{"formula": "orthorhombic CuHf4N2", "sg": "Cmcm", "xc": "DFT-HSE06", "computed energy gap [eV]": 0.00}
{"formula": "Zr2SiSb3", "sg": "P-4m2", "xc": "DFT-PBEsol", "frequency of the lowest Γ-point optical mode (negative values denote imaginary frequencies) [1/cm]": 79.65, "ρ_ab (phonon-limited, 300 K) [μΩ cm]": 18.72, "phonon contribution to the c-axis resistivity at 300 K [μΩ cm]": 95.10, "dimensionless electron–phonon coupling λ_el-ph": 0.261, "average distance an electron travels between collisions at 300 K [nm]": 11.09}
{"formula": "Cu7Ga", "sg": "Fm-3m", "case": "on the lattice of Cu7Si", "xc": "HSE12s", "remark": "doubtful: the k-mesh, or the interpolation on it, may be too coarse", "density of electronic states g(E) within roughly 0.2 eV on either side of the Fermi level [states/eV per atom]": 0.151}
{"formula": "RhBiBr6", "case": "neutral Bi vacancy defect in a sheet, 32 atoms per supercell", "xc": "r²SCAN+D3(BJ)", "VBM depth below vacuum [eV]": 6.77}
{"formula": "Li5NBr2", "sg": "Immm", "case": "holes", "xc": "HSE06 with spin–orbit coupling", "remark": "The holes are so heavy that they may hop rather than move in bands, which the calculation assumes", "largest ratio of power factor to scattering time at 300 K [×10¹⁰ W/(m K² s)]": 18, "largest ratio of power factor to scattering time at 600 K [×10¹⁰ W/(m K² s)]": 22, "largest ratio of power factor to scattering time at 900 K [×10¹⁰ W/(m K² s)]": 23}
{"formula": "(La0.85Al0.15)2O3 glass", "xc": "r²SCAN+rVV10", "remark": "a learned potential made the glass", "harmonic lattice specific heat C_V at 500 K [J/g·K]": 0.396, "harmonic lattice specific heat C_V at 600 K [J/g·K]": 0.404}
{"formula": "orthorhombic AlGaFe", "sg": "Pmmm", "xc": "DFT-r2SCAN", "volume per atom [Å3/atom]": 15.4}
{"formula": "tetragonal TaLaS4", "sg": "I41/amd", "case": "mobile holes (h⁺)", "xc": "r²SCAN with spin–orbit coupling", "300 K Seebeck coefficient when doped to 1e+18 carriers per cubic centimeter [μV/K]": 613, "300 K Seebeck coefficient when doped to 1e+19 carriers per cubic centimeter [μV/K]": 416, "300 K Seebeck coefficient when doped to 1e+20 carriers per cubic centimeter [μV/K]": 225, "300 K Seebeck coefficient when doped to 1e+21 carriers per cubic centimeter [μV/K]": 74}
{"formula": "trigonal Ti2Hf2CN3", "sg": "P-3m1", "case": "cell parameters taken from Hf2Zr2CN3", "xc": "DFT-HSE06", "density of electronic states g(E) within roughly 0.2 eV on either side of the Fermi level [states/eV per atom]": 0.236}
{"formula": "monoclinic C5H4NO3PSn", "sg": "P21/c", "xc": "r²SCAN+rVV10", "first-neighbor distance r(H–C) [angstrom]": 1.08, "first-neighbor distance r(N–C) [angstrom]": 1.33, "minimum C–C interatomic distance [angstrom]": 1.39, "first-neighbor distance r(P–O) [angstrom]": 1.52, "first-neighbor distance r(Sn–O) [angstrom]": 2.11}
{"formula": "Hf10VSnSb4", "sg": "I422", "xc": "DFT-r2SCAN", "volume per atom [Å3/atom]": 21.2}
{"formula": "half-Heusler NiScSb", "sg": "F-43m", "xc": "DFT-r2SCAN", "pressure dependence ∂ν_i/∂P of the highest-frequency vibration [cm-1/GPa]": 4.0, "mode Grüneisen parameter γ(ω_max)": 1.83, "minimum of −∂ln ω_i/∂ln V over modes with ω_i ≥ 50 cm-1": 1.83, "bulk modulus (K) [GPa]": 113}